According to HISS, Ta₄Ni (space group I4/m) has a unit cell volume of 166.8 Å³ and a number of formula units Z of 2.